DFT results

## orthorhombic ZnCd7SeTe7 (space group Pmm2, #25)
r²SCAN results
unit cell volume: 537.5 Å³
number of formula units Z: 1
volume per atom: 33.59 Å³

## monoclinic AlNbO4 (space group P2/c, #13)
BLYP results
unit cell volume (Z = 2): 127.9 Å³
volume per atom: 10.66 Å³